{"formula": "CdGaCrO4", "sg": "Imma", "xc": "r2SCAN+U", "distance to the next valence band of its spin [eV]": 0.00}
{"formula": "cubic Au (111)/cubic RbH (100) contact", "xc": "r2SCAN+rVV10 with HSE06 band edges", "remark": "this method failed a lab check: a barrier's change between two metals on one substrate", "electron barrier [eV]": 1.97, "hole barrier [eV]": 1.93}
{"formula": "Ta2V0.5Mg0.5O6", "sg": "P42/mnm, No. 136", "case": "random-alloy phase", "xc": "r2SCAN+U", "mean nearest neighbour distances (V–O) [Å]": 2.12, "mean nearest neighbour distances (Mg–O) [Å]": 2.10}
{"formula": "Al1 Fe1 Ga2", "sg": "P63/mmc, No. 194", "xc": "DFT-r2SCAN", "largest atomic moment [μB]": 1.35, "magnetisation [T]": 0.00, "size of the spin polarisation at Fermi level [%]": 0.00, "lead of parallel spins over the best other order [meV per magnetic atom]": -46}
{"formula": "Y4GaSe3", "sg": "Pm-3m", "xc": "DFT-r2SCAN", "volume [Å³ per atom]": 24.4}
{"formula": "La2MgZrSe6", "sg": "Pnnm", "case": "no spin", "xc": "DFT-r2SCAN", "computed band gap [eV]": 0.32}
{"formula": "amorphous LaAlO3", "case": "Hf on La's site", "xc": "DFT-HSE06", "remark": "this method failed its lab check; a learned potential made the glass", "standard deviation over sites of the transition level above valence band (+1/0) [eV]": 0.32, "standard deviation over sites of the transition level above valence band (0/-1) [eV]": 0.28, "standard deviation over sites of the transition level above valence band (+1/-1) [eV]": 0.14}
{"formula": "Nb2 V1 W8", "sg": "C2/m, No. 12", "xc": "DFT-r2SCAN", "remark": "metallic, and in good metals electrons carry most of the heat", "bulk over shear modulus": 2.26, "longitudinal sound speed [km/s]": 5.24, "transverse sound speed [km/s]": 2.76, "mean sound speed [km/s]": 3.09, "Debye temperature [K]": 365, "minimum lattice thermal conductivity [W/(m K)]": 0.95}
{"formula": "Cr4Ir5Zn", "sg": "P4/mmm", "xc": "DFT-r2SCAN", "mean Bader basin volume (Cr) [Å³]": 9.4, "mean Bader basin volume (Ir) [Å³]": 17.6, "mean Bader basin volume (Zn) [Å³]": 10.2}
{"formula": "Cu2 La2 P3", "sg": "C2/m, No. 12", "case": "(001)-oriented surface, top layer La, then P", "xc": "DFT-r2SCAN", "work function [eV]": 2.72}
{"formula": "PtIn7GeO8", "sg": "F-43m", "xc": "DFT-r2SCAN", "states at the Fermi level per eV per atom of its element (Pt 5d)": 0.056, "states at the Fermi level per eV per atom of its element (In 5s)": 0.19, "states at the Fermi level per eV per atom of its element (In 5p)": 0.096, "states at the Fermi level per eV per atom of its element (Ge 4s)": 0.007, "states at the Fermi level per eV per atom of its element (Ge 4p)": 0.002, "states at the Fermi level per eV per atom of its element (O 2p)": 0.11}
{"formula": "Eu1 Ge1 Li2 S1 Se3", "sg": "Cm, No. 8", "xc": "DFT-HSE06", "computed least direct gap [eV]": 1.96}
{"formula": "In1 Mn1 S3 Sc1", "sg": "Cmcm, No. 63", "xc": "r2SCAN shifted to the HSE06 gap", "refractive index at long wavelengths": 2.82, "electronic permittivity": 7.96, "refractive index at 589 nm": 3.26, "birefringence at long wavelengths": 0.032, "birefringence at 589 nm": 0.093, "onset of direct absorption at 1 per μm [eV]": 2.24}
{"formula": "Ag1 Na1 O8 Sc2 Zn4", "sg": "R-3m, No. 166", "case": "temperature: 300", "xc": "DFT-r2SCAN", "lattice thermal conductivity in its best direction at 300 K by the Boltzmann equation in r2SCAN [W/(m K)]": 16.40, "mean lattice thermal conductivity with one isotope of each element at 300 K by the Boltzmann equation in r2SCAN [W/(m K)]": 12.68, "share of the heat-carrying phonons' scattering that is by four-phonon collisions at 300 K by the Boltzmann equation in r2SCAN [%]": 9.5, "free path beyond which half of the heat is carried at 300 K by the Boltzmann equation in r2SCAN [nm]": 26.9, "lattice thermal conductivity along a at 300 K by the Boltzmann equation in r2SCAN [W/(m K)]": 16.40, "lattice thermal conductivity along b at 300 K by the Boltzmann equation in r2SCAN [W/(m K)]": 16.40}
{"formula": "KCdCl3", "sg": "Pnma", "xc": "r2SCAN+rVV10", "bulk over shear modulus": 2.09, "longitudinal sound speed [km/s]": 3.62, "transverse sound speed [km/s]": 1.96, "mean sound speed [km/s]": 2.19, "Debye temperature [K]": 222, "minimum lattice thermal conductivity [W/(m K)]": 0.49}
{"formula": "Bi4 Ge1 Se7", "sg": "P-3m1, No. 164", "xc": "DFT-HSE06", "computed least direct gap [eV]": 0.86, "computed band gap with spin-orbit coupling [eV]": 0.22}
{"formula": "Ag1 In1 Mg1 Ti1", "sg": "P4mm, No. 99", "xc": "PET-OMat-S (machine-learned potential)", "volume [Å³ per atom]": 19.4}
{"formula": "ZrAu5Zn4", "sg": "P4/mmm", "xc": "DFT-r2SCAN", "states at the Fermi level per eV per atom of its element (Zr 4d)": 0.85, "states at the Fermi level per eV per atom of its element (Au 5d)": 0.068, "states at the Fermi level per eV per atom of its element (Zn 3d)": 0.005}
{"formula": "K3Nb(O2)4 (potassium tetraperoxoniobate)", "sg": "I-42m, No. 121", "case": "p-type carriers", "xc": "r2SCAN+SOC", "remark": "The holes are so heavy that they may hop rather than move in bands, which the calculation assumes", "Seebeck coefficient at 600 K (doping 1e+18 per cm³) [μV/K]": 796, "Seebeck coefficient at 600 K (doping 1e+19 per cm³) [μV/K]": 598, "Seebeck coefficient at 600 K (doping 1e+20 per cm³) [μV/K]": 399, "Seebeck coefficient at 600 K (doping 1e+21 per cm³) [μV/K]": 201}
{"formula": "Ba2SnO3", "sg": "P21/c", "xc": "DFT-r2SCAN", "energy of formation [eV per atom]": -2.45}
{"formula": "Ga2 Mg1 Zr1", "sg": "P4/mmm, No. 123", "xc": "DFT-r2SCAN", "reflectance (450 nm) [%]": 57, "reflectance (550 nm) [%]": 54, "reflectance (633 nm) [%]": 54, "reflectance (650 nm) [%]": 53}
{"formula": "ScAl(BO3)2", "sg": "R-3", "xc": "DFT-r2SCAN", "field gradient Vzz (O) [×10²¹ V/m²]": -6.70, "field gradient's asymmetry (O)": 0.75, "quadrupole coupling size (O) [MHz]": 4.15, "highest NQR line (O) [MHz]": 1.14}
{"formula": "As4 Fe1 Mn5", "sg": "I222, No. 23", "xc": "DFT-r2SCAN", "largest atomic moment [μB]": 3.98, "magnetisation [T]": 0.00, "lead of parallel spins over the best other order [meV per magnetic atom]": -335}
{"formula": "Al3 Cu1 Sc3 Si2", "sg": "P-62m, No. 189", "xc": "DFT-r2SCAN", "plasma frequency [eV]": 3.65, "rms Fermi velocity [×10⁵ m/s]": 4.49, "resistivity times mean free path [×10⁻¹⁶ Ω m²]": 17.2, "lowest plasma frequency [eV]": 2.68, "highest plasma frequency [eV]": 4.05, "resistivity times mean free path along best axis [×10⁻¹⁶ Ω m²]": 14.3}